Simulation summary

Q: What does r²SCAN with spin–orbit coupling give for hole transport in BaO6V2 in #21?
A: The Seebeck coefficient at 600 K (doping 1e+18 per cm³) is 722 μV/K, the Seebeck coefficient at 600 K (doping 1e+19 per cm³) is 524 μV/K, the Seebeck coefficient at 600 K (doping 1e+20 per cm³) is 326 μV/K and the Seebeck coefficient at 600 K (doping 1e+21 per cm³) is 129 μV/K.

Task: estimate the r²SCAN+rVV10 result for hexagonal MoC(10-10) grown on cubic InSb(100).
Answer: shortest distance across 2.25 Å and interface dipole 1.17 eV

Task: estimate the DFT-HSE06 result for a (001) slab of AsLa2Se in #141 (slab thickness = 6.1 Å) (remark: doubtful).
Answer: work function 2.65 eV

Task: estimate the r²SCAN+rVV10 result for Br8IRb2 in #2.
Answer: energy above hull 78 meV/atom, cohesive energy 2.07 eV/atom, density 3.97 g/cm³ and formation energy with spin-orbit coupling -0.716 eV/atom

Task: estimate the DFT-r2SCAN result for Ti4BC2 in Cmcm.
Answer: shear modulus 133 GPa, Young's modulus 329 GPa, Poisson ratio 0.24, density 4.64 g/cm³, hydrostatic bulk modulus 208 GPa and universal anisotropy index 0.16

Q: What does DFT-HSE06 give for NbO8SrV2 in #164?
A: The sizes of the largest moments within atomic spheres (V) is 0.24 μB and the sizes of the largest moments within atomic spheres (Nb) is 0.23 μB.

Task: estimate the DFT-PBEsol result for a molybdenum substitutional on chromium (Mo_Cr) in CrO8Rb3 in #121 (site fraction 1/4).
Answer: theoretical gap between filled and empty levels 0.510 eV

Q: What does DFT-r2SCAN give for lithium vacancy diffusion in rock-salt HLi (singly negative)?
A: The migration barrier (one hop, over the shortest distance, 2.83 Å) is 0.53 eV.

Task: estimate the r²SCAN+rVV10 result for In2PoS4 in I4/m.
Answer: theoretical band gap 1.70 eV

Experiment gives F3KMg (Pm-3m) a density of 3.188 g/cm³ (cubic perovskite, 293 K, X-ray density).
Task: estimate the DFT-r2SCAN result for perovskite F3KMg in #221.
Answer: energy above hull 0.0 meV/atom, cohesive energy 4.62 eV/atom and density 3.17 g/cm³

Q: What does DFT-r2SCAN give for AgMg2Sc in #63?
A: The absorption of a small sphere in water (400 to 700 nm) is 25 μm²/μm³ and the absorption of a small sphere in water (700 to 1350 nm) is 4.3 μm²/μm³.

Q: What does r²SCAN+rVV10 give for Ag2Br2Cl4Hf in #12?
A: The formation energy is -1.42 eV/atom.

Task: estimate the DFT-PBEsol result for AlCo5Cu in #107 (under biaxial strain of +1.6% in the (001) plane, other dimensions fixed).
Answer: mean distance to the nearest neighbour 2.444 Å, shortest distance from Al to its first shell of neighbours 2.480 Å and longest distance from Al to its first shell of neighbours 2.597 Å

Q: What does DFT-r2SCAN give for Au2InSb in #6 (uniaxially strained by -1.5% along [010])?
A: The lowest optical phonon at the zone centre (negative if imaginary) is 30.85 cm⁻¹.

Q: What does DFT-r2SCAN give for Ag3Hf3S8 in #166?
A: The unscreened plasma energy of free electrons is 1.66 eV, the least unscreened plasma energy over polarisations is 1.50 eV, the lowest plasmon is 0.83 eV, the width of clear window above plasmon is 0.00 eV, the sunlight absorbed by an opaque piece is 73 % and the daylight through a 10 nm film is 61 %.

Q: What does DFT-r2SCAN give for F6SnZn in #148?
A: The bulk over shear modulus is 0.94, the longitudinal sound speed is 3.67 km/s, the transverse sound speed is 2.43 km/s, the mean sound speed is 2.66 km/s, the Debye temperature is 335 K and the minimum lattice thermal conductivity is 0.85 W/(m K).